First-principles data

crystal & symmetry & functional & electric field gradient (EFG) V$_{zz}$ at lanthanum nuclei [×10²¹ V/m²] & η$_Q$(La) & size of the La NMR quadrupolar coupling C$_Q$ [MHz] & highest La NQR frequency [MHz] \\
\hline
Br$_6$KLaTl$_2$ & P2$_1$/c, No. 14 & r2SCAN+rVV10 & 1.26 & 0.72 & 6.25 & 1.27 \\